## Sr2SbF7 [C2/c]
PBE results
unit-cell volume: 678.0 Å³
number of formula units Z: 4